First-principles data

At the r2SCAN+rVV10 level, Na3PaNp2Te6 (C2/m) shows a magnetization of 0.30 T and a spin polarization at the Fermi level of 100 %.
According to r2SCAN+rVV10, Ca6PtP2 (P-62m) has a magnetization of 0.034 T and a spin polarization at the Fermi level of -58 %.
At the r2SCAN level, PbCuF6 (P-1) shows a magnetization of 0.11 T.
According to r2SCAN, CoPd5 (R32) has a magnetization of 0.51 T and a spin polarization at the Fermi level of -75 %.
At the r2SCAN+U level, Zn2Cr2O7 (C2/c) shows a magnetization of 0.17 T and a spin polarization at the Fermi level of 100 %.
At the r2SCAN level, Mn3Fe13 (Amm2) shows a magnetization of 2.21 T and a spin polarization at the Fermi level of -47 %.
At the r2SCAN+U level, RbU(PO4)2 (P-3m1) shows a magnetization of 0.055 T.
According to r2SCAN, Mn2Co3Al (Cmmm) has a magnetization of 1.38 T and a spin polarization at the Fermi level of 66 %.
At the r2SCAN level, Sc3ZrTi (Amm2) shows a magnetization of 0.015 T and a spin polarization at the Fermi level of 41 %.
At the r2SCAN+rVV10 level, LiBaPaTe3 (P2_1/m) shows a magnetization of 0.11 T and a spin polarization at the Fermi level of 32 %.
According to r2SCAN+rVV10, Cs2TaI6 (Fm-3m) has a magnetization of 0.031 T.
At the r2SCAN+U level, ZnNi2O4 (P1) shows a magnetization of 0.23 T.